Simulation summary

Formula; Space group; Theory; Remark; Result
AuTeI; P2_1/c; r2SCAN+rVV10; -; "dE_g/dP -104 meV/GPa; theoretical volumetric deformation potential of the energy gap 1.71 eV; bulk modulus B 16.5 GPa"
CaFeSn(PO4)3; R3c; r2SCAN+U; -; "dE_g/dP 38.9 meV/GPa; theoretical volumetric deformation potential of the energy gap -5.15 eV; theoretical direct-gap volume deformation potential a_V -5.12 eV; d ln M/d ln V 0.02; bulk modulus B 132 GPa"
NiPt(NH3)4(C2O4)2·4H2O; I222; r2SCAN+U+rVV10; -; "dE_g/dP -159 meV/GPa; theoretical volumetric deformation potential of the energy gap 5.33 eV; theoretical direct-gap volume deformation potential a_V 5.35 eV; bulk modulus B 33.5 GPa"
HoAl3C3; P6_3/mmc; r²SCAN; 4f levels left out; "dE_g/dP -10.4 meV/GPa; theoretical volumetric deformation potential of the energy gap 1.77 eV; theoretical direct-gap volume deformation potential a_V 1.93 eV; bulk modulus B 170 GPa"
ZnC2H6; P21/c; r2SCAN+rVV10; -; "dE_g/dP -105 meV/GPa; theoretical volumetric deformation potential of the energy gap 1.12 eV; theoretical direct-gap volume deformation potential a_V -0.20 eV; bulk modulus B 10.7 GPa"
Ba3LuRu2O9; P63/mmc; r²SCAN; -; "dE_g/dP 15.3 meV/GPa; theoretical volumetric deformation potential of the energy gap -2.06 eV; d ln M/d ln V 0.16; bulk modulus B 134 GPa"
VBO3; P2_1/m; r2SCAN+U; -; "dE_g/dP -6.4 meV/GPa; theoretical volumetric deformation potential of the energy gap 1.09 eV; theoretical direct-gap volume deformation potential a_V 1.09 eV; d ln M/d ln V 0.25; bulk modulus B 172 GPa"
Ti(SO4)2; R3; r²SCAN; -; "dE_g/dP 45.5 meV/GPa; theoretical volumetric deformation potential of the energy gap -2.12 eV; theoretical direct-gap volume deformation potential a_V -2.27 eV; bulk modulus B 46.5 GPa"
NaBa3Eu3Si6O20; Ama2; r²SCAN; -; "dE_g/dP 15.4 meV/GPa; theoretical volumetric deformation potential of the energy gap -1.40 eV; theoretical direct-gap volume deformation potential a_V -1.47 eV; d ln M/d ln V 0.13; bulk modulus B 90.8 GPa"